Computed values

r2SCAN meta-GGA gives tetragonal Bi14O24W in I4/m a net magnetic moment of 0.00 μB/formula unit. r2SCAN meta-GGA gives orthorhombic Ge2MnO6Rb2 in C222_1 (remark: another spin order may be lower) a net magnetic moment of 4.99 μB per formula unit. r2SCAN+U predicts that triclinic Ba2Cl2NiO10Te4 in P-1 has a net magnetic moment of 0.00 μB per formula unit. r2SCAN meta-GGA predicts that orthorhombic As2InK2Li in Cmce has a magnetic moment of 0.00 μB per formula unit. r2SCAN+rVV10 gives monoclinic La2N2S in C2/c a total magnetic moment of 0.00 μB per formula unit. r2SCAN+rVV10 gives Rb2ThI4Cl2 in I4/mmm a magnetic moment per formula unit of 0.00 μB. r2SCAN meta-GGA gives rhombohedral C3Cr2N6 in R-3c (remark: the magnetic order is undecided) a total magnetic moment of 6.00 μB per formula unit. r2SCAN meta-GGA predicts that hexagonal CGe3Hf3W2 in P6_3/mcm has a total spin moment of 0.00 μB/formula unit.